Computed values

| Compound | Space group | Case | Theory | Result |
|---|---|---|---|---|
| tetragonal BiPaV2O8 | I-4m2 | - | r2SCAN | (ρλ)_max (worst transport axis) 436 ×10⁻¹⁶ Ω m²; spin polarization of the current 100 % |
| monoclinic SrNiPt3S5O3 | Cm | - | r2SCAN+rVV10 | net spin moment 0.15 μ_B/atom |
| SrFe(SeO4)2 | P-1 | - | r2SCAN+U | elastic tensor component C44 35.4 GPa; elastic tensor component C55 31.8 GPa; elastic tensor component C66 31.9 GPa; elastic tensor component C14 -12.2 GPa; elastic tensor component C15 2.5 GPa; elastic tensor component C16 -1.2 GPa |
| rhombohedral BiAuO2 | R-3m | - | HSE06 | computed bandgap energy 1.58 eV |
| monoclinic Na2PbPuS4 | P2/m | - | r2SCAN | hull distance 20 meV/atom; cohesive energy per atom 3.92 eV/atom; density 5.37 g/cm^3; formation energy with SOC -1.393 eV/atom |
| InGa5N6 | P-4m2 | - | HSE06 | net spin moment 0.00 μ_B/atom |
| calcite-type chromium borate | - | T = 600 K | r2SCAN+U | wavenumber below which modes carry 50% of the heat in a polycrystal with 100 nm grains 175 cm^-1; wavenumber below which modes carry 90% of the heat in a polycrystal with 100 nm grains 330 cm^-1 |
| rhombohedral CdAlSbTe | R3m | - | r2SCAN+rVV10 | electron effective mass in the ab plane 0.10 m_0; effective electron mass in the c direction 0.13 m_0 |
| Sr2IrPd3Ge4 | P-4m2 | - | r2SCAN | ε_1 at 633 nm -9.5; ε_2 at 633 nm 14 |
| orthorhombic Pd2Zn | Pnma | - | r2SCAN | ε_2 at 0.5 eV excluding the intraband (Drude) term 37; ε_2 at 0.75 eV excluding the intraband (Drude) term 39; ε_2 at 1 eV excluding the intraband (Drude) term 43; ε_2 at 1.25 eV excluding the intraband (Drude) term 43; ε_2 at 1.5 eV excluding the intraband (Drude) term 33; ε_2 at 2 eV excluding the intraband (Drude) term 20 |
| Fm-3m MgO(100) on Pmna PdP2O6(010) | - | - | r2SCAN+rVV10 | closest atomic contact across the interface 2.11 Å |
| monoclinic AgCrHfS4 | Cm | - | r2SCAN | B_0 52 GPa |
| orthorhombic Ba4PtTi2O10 | Cmce | - | r2SCAN | max. polar LO freq. 806 cm^-1 |
| Y2Ni3GaGe4 | P-4m2 | - | r2SCAN | ε_2 at 3 eV excluding the intraband (Drude) term 14; ε_2 at 5 eV excluding the intraband (Drude) term 13 |
| monoclinic K2CaThS4 | P2/m | - | r2SCAN+rVV10 | volume 27.1 A^3/atom |
| Cu3Zr2TiN6 | C2/m | - | HSE06 | computed bandgap energy 0.00 eV |